Computed values

Formula, Symmetry, System, Functional, Result
WO2F, "C2/c, no. 15", at 300 K, r²SCAN+U, lattice component of thermal conductivity (κ_l) 12 W/(m·K); lattice thermal conductivity κ_pure of isotopically pure material 12 W/(m·K); polycrystalline lattice thermal conductivity (100 nm grain size) 10 W/(m·K); thermal diffusivity of the lattice 5.5 mm²/s; isochoric heat capacity Cv 2.18 MJ/(m³ K); specific-heat-weighted anharmonic phonon linewidth in percent of frequency 2.3
ThNI, P4/nmm, holes, HSE06 + SOC, maximum S²σ/τ at 300 K for abs(S) ≥ 100 μV/K 2.6 ×10¹⁰ W/(m K² s)